Simulation summary

compound	symmetry	theory	remark	result
VFeCoPd	#47	PET-OMat-S (machine-learned potential)	-	cell volume V (Z = 1) 50.30 Å³
Sn3S	#25	PET-OMAD-S (machine-learned potential)	-	cell volume V 103.2 Å³; number of formula units Z 1
HfTi2PdNi3Sb4	#6	r2SCAN meta-GGA	-	cell volume 204.3 Å³; number of formula units Z 1
Ca3PBrCl2	P4/mmm	BEEF-vdW	-	volume of the unit cell (Z = 1) 196.4 Å³
LiO	#136	PET-OMat-S (machine-learned potential)	-	unit cell volume 79.43 Å³; number of atoms in the cell 8
Na4GaI5	C2/m	DFT-LDA	-	unit cell volume 625.4 Å³; number of formula units Z 2
scheelite-type PbWO4	I41/a	PET-OMATPES (a learned potential that was trained on r²SCAN), at its own relaxed structure and not DFT's	-	volume of the conventional unit cell (24 atoms) 362.6 Å³
Zr2PdN	#166	PET-OMat-S (machine-learned potential)	-	volume of the conventional unit cell (hexagonal axes, 12 atoms) 191.3 Å³; volume per atom 15.94 Å³
Nb2O5	#139	DFT (PBEsol)	doubtful	volume of the unit cell 262.3 Å³; number of atoms in the cell 14; volume per atom 18.74 Å³
CoAuCu3In	#156	PET-OMat-S (machine-learned potential)	-	volume of the unit cell 86.01 Å³; number of atoms in the cell 6
W2CrMn	#225	DFT (PBEsol)	-	conventional cell volume 211.7 Å³; number of atoms in the cell 16
Sb4Te2Se	#166	r²SCAN+rVV10	-	cell volume V (hexagonal axes) 1304 Å³; number of atoms in the cell 42
alpha-AgGaO2	#166	DFT (PBEsol)	-	unit-cell volume (hexagonal axes) 143.2 Å³; number of atoms in the cell 12; volume per atom 11.93 Å³
Sm2O2Te	#139	r2SCAN meta-GGA	-	conventional cell volume (Z = 2) 205.0 Å³
K2HgCl4	#65	r²SCAN+rVV10	-	cell volume V (14 atoms) 454.7 Å³; volume per atom 32.48 Å³
Ga3PAsSb	#8	DFT (PBE)	-	volume of the conventional unit cell (24 atoms) 594.6 Å³